Cd2SnGeP4 (space group I-4), (101) surface, ending in half a plane of P over Cd, from the bulk band edges by HSE06 hybrid DFT => surface ionization energy 5.7 eV
ScNb2Mn9 (space group C2/m) by r2SCAN meta-GGA => volume 15 Å³/atom
ScHfZrAl (space group Pmmm) by r2SCAN meta-GGA => colour CIELAB (L*) 82, colour CIELAB (a*) 2, colour CIELAB (b*) 4, colour CIELAB (C*) 5
SrPdRuO6 (space group P312) by r2SCAN meta-GGA => mean Bader charge (Sr) 1.71 e, mean Bader charge (Pd) 1.57 e, mean Bader charge (Ru) 2.23 e, mean Bader charge (O) -0.92 e
VW (space group Cmme) by PET-OMAD-S (machine-learned potential) => volume 14 Å³/atom
In(101)/Hf-terminated orthorhombic perovskite-type SrHfO3(010) interface by r2SCAN+rVV10 => spacing 2.58 Å
(11-20)-oriented LaInO3 surface (space group P63/mmc), 7.6 Å slab by TM => calculated smallest direct gap 2.286 eV
NiSn2F6 (space group P-3) by r2SCAN+U+rVV10 => mean electron effective mass 4.70 m_e